Calculated properties

With r2SCAN, we obtain for La2Pd3ZnSn4 (C222) a DOS near E_F (about ±0.4 eV) of 0.414 states/eV per atom. Calculations on a neutral As interstitial (As_{i}) in As10Te3 (R-3m) (52-atom supercell) with LDA yield a DOS near E_F (about ±0.4 eV) of 0.275 states/eV per atom. With LDA, we obtain for TiAuGeSi (P4/nmm) a DOS near E_F (about ±0.4 eV) of 0.533 states/eV per atom. With HSE06, we obtain for Zr4ZnCdS (P-1) a DOS near E_F (about ±0.4 eV) of 0.624 states/eV per atom. Calculations on Ca3CrN3 (Cmcm) (on the lattice of Ca3TiN3) with SCAN+rVV10 yield a DOS near E_F (about ±0.4 eV) of 0.185 states/eV per atom, a spin polarization around the Fermi energy of 56.22 % and a maximum atom-resolved spin moment of 0.884 Bohr magnetons. With PBEsol, we obtain for a neutral Ni interstitial (Ni_{i}) in MgNi6Ga8 (R-3) (30-atom supercell) a DOS near E_F (about ±0.4 eV) of 0.359 states/eV per atom. Calculations on a neutral Sc vacancy (site 1 of 2) in Sc6Ge2PTe3 (C2/m) (36-atom cell) with r2SCAN+SOC yield a DOS near E_F (about ±0.4 eV) of 0.228 states/eV per atom. With HSEsol, we obtain for a substitutional Pb impurity at the Sb site (PbSb) in BaRh2Sb (R-3m) (1 out of 8) a DOS near E_F (about ±0.4 eV) of 0.256 states/eV per atom.